{"formula": "Ta₂Se₅", "sg": "Cmmm", "xc": "HISS", "cell volume (14 atoms) [Å³]": 400.3, "volume per atom [Å³]": 28.59}
{"formula": "SnAlTi₆C₂", "sg": "Fm3̄m", "xc": "MACE-MPA-0 (machine-learned potential)", "unit cell volume (40 atoms) [Å³]": 586.3}